Simulation summary

crystal  space group  case  method  result  measured
Zn6TiHf  P4/mmm  -  r²SCAN  E_hull 27 meV atom⁻¹; cohesive energy (E_coh) 2.70 eV atom⁻¹; Fermi-level density of states 0.58 per eV per atom; Sommerfeld constant without mass enhancement 10.88 mJ/(mol K²); ρ 8.39 g/cm3; spin-orbit-corrected formation energy per atom -0.216 eV atom⁻¹  -
K3VO8  I-42m  -  r²SCAN  vibrational entropy at 50 K 32 J/(mol K); vibrational entropy at 100 K 96 J/(mol K); vibrational entropy at 200 K 208 J/(mol K); vibrational entropy at 298 K 294 J/(mol K); vibrational entropy at 600 K 475 J/(mol K); vibrational entropy at 1000 K 620 J/(mol K)  -
TiWNb2O8  Cmmm  -  PBEsol+DMFT  electronic specific-heat coefficient γ 17.30 mJ/(mol K²)  -
CaYAg4  Cmmm  -  r²SCAN  E_hull 41 meV atom⁻¹; cohesive energy (E_coh) 3.20 eV atom⁻¹; Fermi-level density of states 0.49 per eV per atom; Sommerfeld constant without mass enhancement 6.90 mJ/(mol K²); ρ 7.24 g/cm3  -
Y2Fe2CSn2  C2/m  (010) surface, 6.1 Å film  PBEsol+DMFT  electronic specific-heat coefficient γ 61.159 mJ/(mol K²)  -
Sn3RuLa  Pm-3n  -  r²SCAN  E_hull 0.0 meV atom⁻¹; cohesive energy (E_coh) 4.57 eV atom⁻¹; Fermi-level density of states 0.54 per eV per atom; Sommerfeld constant without mass enhancement 6.35 mJ/(mol K²); ρ 8.36 g/cm3; spin-orbit-corrected formation energy per atom -0.564 eV atom⁻¹  -
AlPt4La2Si3  P-4m2  -  r²SCAN  E_hull 0.0 meV atom⁻¹; cohesive energy (E_coh) 6.02 eV atom⁻¹; Fermi-level density of states 0.49 per eV per atom; Sommerfeld constant without mass enhancement 11.6 mJ/(mol K²); ρ 10.47 g/cm3; spin-orbit-corrected formation energy per atom -1.192 eV atom⁻¹  -
AgK5O  C2/c  -  r²SCAN  E_hull 64 meV atom⁻¹; cohesive energy (E_coh) 1.86 eV atom⁻¹; Fermi-level density of states 0.47 per eV per atom; Sommerfeld constant without mass enhancement 7.77 mJ/(mol K²); ρ 1.76 g/cm3  -
SbInTe2  R-3m  -  GGA-PBEsol  lowest ω_opt(Γ) (< 0 if imaginary) 54.19 cm-1; αV/3 (300 K) 18.87 ppm/K; overall Grueneisen parameter (T = 300 K) 1.714; molar heat capacity at constant pressure and 300 K 101.24 J/(mol K); entropy at 298.15 K 199.64 J/(mol K)  -
V2Mg2O7  C2/m  -  GGA-PBEsol  mean electronic dielectric constant ε∞ 4.441; αV/3 (300 K) 9.439 ppm/K; overall Grueneisen parameter (T = 300 K) 1.259; molar heat capacity at constant pressure and 300 K 203.2 J/(mol K); entropy at 298.15 K 202.2 J/(mol K); orientationally averaged refractive index in the long-wavelength limit 2.107  V2Mg2O7 (phase not stated): heat capacity = 201.79 J/(mol K) (298 K), standard entropy = 200.5 J/(mol K) (298 K)
CaCoRuB2  I-4m2  -  r²SCAN  E_hull 18 meV atom⁻¹; cohesive energy (E_coh) 5.46 eV atom⁻¹; Fermi-level density of states 0.53 per eV per atom; Sommerfeld constant without mass enhancement 6.30 mJ/(mol K²); ρ 5.25 g/cm3  -
Ni15Sb2As4  P63cm  element: Sb  a learned potential, harmonic, on a structure that the potential relaxed and DFT didn't  ω_upper/ω_lower of the lowest phonon gap (MLIP, 1 if none) 1; vibrational zero-point energy calculated with a machine learning force field 32.3 meV atom⁻¹; harmonic lattice entropy at 298 K from ML force field phonons 691 J/(mol K); Sb phonon band center (MLIP) 158 cm-1; 1D u_rms (Sb, 298 K, ML potential) 0.0851 Å  -